Q: What does r2SCAN+rVV10 give for BaZnAs2 (Cmcm)?
A: The energy above hull is 89 meV/atom, the cohesive energy is 3.32 eV/atom, the states at Fermi level is 0.24 per eV per atom, the unenhanced Sommerfeld coefficient is 2.24 mJ/(mol K²) and the density is 6.08 g/cm³.

Q: What does r2SCAN meta-GGA give for Ni3Ir2Ga3 (Cmmm)?
A: The energy above hull is 0.0 meV/atom, the cohesive energy is 4.95 eV/atom, the states at Fermi level is 0.49 per eV per atom, the unenhanced Sommerfeld coefficient is 9.20 mJ/(mol K²), the density is 12.61 g/cm³ and the formation energy with spin-orbit coupling is -0.352 eV/atom.

Q: What does r2SCAN meta-GGA give for Y3FeSn3 (C2/m)?
A: The energy above hull is 83 meV/atom, the cohesive energy is 4.48 eV/atom, the states at Fermi level is 0.45 per eV per atom, the unenhanced Sommerfeld coefficient is 7.35 mJ/(mol K²), the density is 6.39 g/cm³ and the formation energy with spin-orbit coupling is -0.650 eV/atom.

When MnSi (B20, P213) is measured, the Sommerfeld coefficient is 36 mJ/(mol K²) (helical magnetic state). When MnSi (P213) is measured, the density is 5.82 g/cm³.
Q: What does r2SCAN meta-GGA give for MnSi (P21/c)?
A: The energy above hull is 92 meV/atom, the cohesive energy is 4.19 eV/atom, the states at Fermi level is 0.46 per eV per atom, the unenhanced Sommerfeld coefficient is 2.16 mJ/(mol K²) and the density is 5.88 g/cm³.

Task: estimate the r2SCAN+U result for SrAmHfTiO6 (F-43m).
Answer: energy above hull 54 meV/atom, states at Fermi level 0.07 per eV per atom, unenhanced Sommerfeld coefficient 1.5 mJ/(mol K²), density 8.38 g/cm³ and formation energy with spin-orbit coupling -3.475 eV/atom

Q: What does r2SCAN meta-GGA give for Y2ZnGe2 (C2/m)?
A: The energy above hull is 68 meV/atom, the cohesive energy is 4.28 eV/atom, the states at Fermi level is 0.33 per eV per atom, the unenhanced Sommerfeld coefficient is 3.95 mJ/(mol K²) and the density is 6.15 g/cm³.

Q: What does r2SCAN meta-GGA give for Y2MgFe2 (P4/mbm)?
A: The energy above hull is 114 meV/atom, the cohesive energy is 3.80 eV/atom, the states at Fermi level is 0.56 per eV per atom, the unenhanced Sommerfeld coefficient is 6.55 mJ/(mol K²) and the density is 4.76 g/cm³.

Task: estimate the r2SCAN meta-GGA result for ZrNi4Cu (F-43m).
Answer: energy above hull 0.0 meV/atom, cohesive energy 5.04 eV/atom, states at Fermi level 0.59 per eV per atom, unenhanced Sommerfeld coefficient 8.28 mJ/(mol K²) and density 8.73 g/cm³

Q: What does r2SCAN meta-GGA give for Ce2Ni5B4 (C2/m)?
A: The energy above hull is 14 meV/atom, the cohesive energy is 5.58 eV/atom, the states at Fermi level is 0.69 per eV per atom, the unenhanced Sommerfeld coefficient is 17.8 mJ/(mol K²) and the density is 7.64 g/cm³.

Task: estimate the r2SCAN meta-GGA result for NbMnAl2 (P4/mmm).
Answer: energy above hull 11 meV/atom, cohesive energy 4.56 eV/atom, states at Fermi level 0.27 per eV per atom, unenhanced Sommerfeld coefficient 2.56 mJ/(mol K²) and density 5.37 g/cm³

Task: estimate the r2SCAN meta-GGA result for Sc3Ni8Ir (R3m).
Answer: energy above hull 46 meV/atom, cohesive energy 5.12 eV/atom, states at Fermi level 0.85 per eV per atom, unenhanced Sommerfeld coefficient 23.9 mJ/(mol K²), density 8.51 g/cm³ and formation energy with spin-orbit coupling -0.415 eV/atom

Q: What does r2SCAN meta-GGA give for MgCuAu2 (P4/mmm)?
A: The energy above hull is 27 meV/atom, the cohesive energy is 3.44 eV/atom, the states at Fermi level is 0.29 per eV per atom, the unenhanced Sommerfeld coefficient is 2.76 mJ/(mol K²), the density is 12.67 g/cm³ and the formation energy with spin-orbit coupling is -0.342 eV/atom.

Task: estimate the r2SCAN meta-GGA result for YAmO4 (R-3m).
Answer: energy above hull 0.0 meV/atom, cohesive energy 6.15 eV/atom, states at Fermi level 0.28 per eV per atom, unenhanced Sommerfeld coefficient 4.02 mJ/(mol K²), density 8.67 g/cm³ and formation energy with spin-orbit coupling -3.279 eV/atom

Q: What does r2SCAN meta-GGA give for Nb4CoSi (P4/mcc)?
A: The energy above hull is 25 meV/atom, the cohesive energy is 6.20 eV/atom, the states at Fermi level is 0.87 per eV per atom, the unenhanced Sommerfeld coefficient is 12.30 mJ/(mol K²) and the density is 7.97 g/cm³.

Task: estimate the r2SCAN meta-GGA result for Ti3VFe8 (R3m).
Answer: energy above hull 47 meV/atom, cohesive energy 4.82 eV/atom, states at Fermi level 0.95 per eV per atom, unenhanced Sommerfeld coefficient 26.9 mJ/(mol K²) and density 6.77 g/cm³

Task: estimate the r2SCAN meta-GGA result for Sc3MgFe (Pmma).
Answer: energy above hull 114 meV/atom, cohesive energy 3.64 eV/atom, states at Fermi level 0.74 per eV per atom, unenhanced Sommerfeld coefficient 8.80 mJ/(mol K²) and density 3.35 g/cm³

Q: What does r2SCAN meta-GGA give for NbPdAu (I4mm)?
A: The energy above hull is 88 meV/atom, the cohesive energy is 4.91 eV/atom, the states at Fermi level is 0.72 per eV per atom, the unenhanced Sommerfeld coefficient is 5.10 mJ/(mol K²), the density is 13.27 g/cm³ and the formation energy with spin-orbit coupling is -0.268 eV/atom.

Q: What does r2SCAN meta-GGA give for HfTaPd6 (P63/mmc)?
A: The energy above hull is 29 meV/atom, the cohesive energy is 5.52 eV/atom, the states at Fermi level is 0.30 per eV per atom, the unenhanced Sommerfeld coefficient is 5.76 mJ/(mol K²), the density is 13.37 g/cm³ and the formation energy with spin-orbit coupling is -0.653 eV/atom.

Task: estimate the r2SCAN meta-GGA result for Cu5Sn2S7 (Cc).
Answer: energy above hull 11 meV/atom, cohesive energy 3.76 eV/atom, states at Fermi level 0.38 per eV per atom, unenhanced Sommerfeld coefficient 12.5 mJ/(mol K²), density 4.74 g/cm³ and formation energy with spin-orbit coupling -0.426 eV/atom

Task: estimate the r2SCAN meta-GGA result for La2MgAlN (P4/mmm).
Answer: energy above hull 92 meV/atom, cohesive energy 4.33 eV/atom, states at Fermi level 0.26 per eV per atom, unenhanced Sommerfeld coefficient 3.05 mJ/(mol K²) and density 4.90 g/cm³

Task: estimate the r2SCAN meta-GGA result for Y2Au4ZnGa3 (P-4m2).
Answer: energy above hull 15 meV/atom, cohesive energy 3.84 eV/atom, states at Fermi level 0.45 per eV per atom, unenhanced Sommerfeld coefficient 10.6 mJ/(mol K²), density 10.56 g/cm³ and formation energy with spin-orbit coupling -0.673 eV/atom

Task: estimate the r2SCAN meta-GGA result for YVSi (P4/nmm).
Answer: energy above hull 42 meV/atom, cohesive energy 5.12 eV/atom, states at Fermi level 0.41 per eV per atom, unenhanced Sommerfeld coefficient 2.94 mJ/(mol K²) and density 4.89 g/cm³

Q: What does r2SCAN+rVV10 give for CrTaS4 (P2/m)?
A: The energy above hull is 12 meV/atom, the cohesive energy is 5.14 eV/atom, the states at Fermi level is 0.05 per eV per atom, the unenhanced Sommerfeld coefficient is 0.66 mJ/(mol K²), the density is 5.03 g/cm³ and the formation energy with spin-orbit coupling is -1.070 eV/atom.

Task: estimate the r2SCAN+rVV10 result for TeSe (Fm-3m).
Answer: energy above hull 129 meV/atom, cohesive energy 2.49 eV/atom, states at Fermi level 0.52 per eV per atom, unenhanced Sommerfeld coefficient 2.44 mJ/(mol K²), density 6.42 g/cm³ and formation energy with spin-orbit coupling 0.104 eV/atom

Q: What does r2SCAN meta-GGA give for La4IrSi3 (Pmm2)?
A: The energy above hull is 72 meV/atom, the cohesive energy is 5.40 eV/atom, the states at Fermi level is 0.70 per eV per atom, the unenhanced Sommerfeld coefficient is 13.12 mJ/(mol K²), the density is 6.74 g/cm³ and the formation energy with spin-orbit coupling is -0.798 eV/atom.

Q: What does r2SCAN+rVV10 give for BaSrPd (P3m1)?
A: The energy above hull is 39 meV/atom, the cohesive energy is 3.26 eV/atom, the states at Fermi level is 0.39 per eV per atom, the unenhanced Sommerfeld coefficient is 2.73 mJ/(mol K²) and the density is 4.37 g/cm³.

Q: What does r2SCAN meta-GGA give for La2YGa4 (Immm)?
A: The energy above hull is 53 meV/atom, the cohesive energy is 4.05 eV/atom, the states at Fermi level is 0.70 per eV per atom, the unenhanced Sommerfeld coefficient is 11.55 mJ/(mol K²) and the density is 6.11 g/cm³.

Task: estimate the r2SCAN+rVV10 result for Y6SnSb2Te3 (C2/m).
Answer: energy above hull 6 meV/atom, cohesive energy 5.01 eV/atom, states at Fermi level 0.32 per eV per atom, unenhanced Sommerfeld coefficient 9.0 mJ/(mol K²), density 6.00 g/cm³ and formation energy with spin-orbit coupling -1.457 eV/atom

Q: What does r2SCAN meta-GGA give for ZrCoNiSn (F-43m)?
A: The energy above hull is 165 meV/atom, the cohesive energy is 4.98 eV/atom, the states at Fermi level is 0.41 per eV per atom, the unenhanced Sommerfeld coefficient is 3.88 mJ/(mol K²), the density is 8.75 g/cm³ and the formation energy with spin-orbit coupling is -0.400 eV/atom.

Task: estimate the r2SCAN meta-GGA result for MnCu3Al4 (P4/mmm).
Answer: energy above hull 32 meV/atom, cohesive energy 3.89 eV/atom, states at Fermi level 0.23 per eV per atom, unenhanced Sommerfeld coefficient 4.24 mJ/(mol K²) and density 5.61 g/cm³

Task: estimate the r2SCAN meta-GGA result for ZrCrB2 (Amm2).
Answer: energy above hull 276 meV/atom, cohesive energy 5.91 eV/atom, states at Fermi level 0.09 per eV per atom, unenhanced Sommerfeld coefficient 0.80 mJ/(mol K²) and density 6.31 g/cm³

Q: What does r2SCAN meta-GGA give for Nb4Mn2Si5 (Ibam)?
A: The energy above hull is 23 meV/atom, the cohesive energy is 5.62 eV/atom, the states at Fermi level is 0.41 per eV per atom, the unenhanced Sommerfeld coefficient is 10.7 mJ/(mol K²) and the density is 6.49 g/cm³.